Q: What does r2SCAN+U give for Ge2MoO6 (#15)?
A: The C11 is 128 GPa, the C12 is 57.2 GPa, the C13 is 24.0 GPa, the C22 is 161 GPa, the C23 is 50.9 GPa and the C33 is 187 GPa.

Q: What does SevenNet-l3i5 (machine-learned potential) give for Ti4MoWSe2Te10 (Cm) (remark: doubtful: it includes the strain energy of another functional's geometry)?
A: The ΔH_mix relative to Ti2MoSeTe5 (Cm) and Ti2WSeTe5 (Cm) is 0.104 meV/atom.